Task: estimate the r2SCAN+U result for UDyCa2O6 [R3, No. 146].
Answer: abs(m_s) on U (SOC, no 4f moments) 0.89 Bohr magnetons and net spin magnetisation M_spin of the non-4f electrons with SOC 0.95 μB per formula unit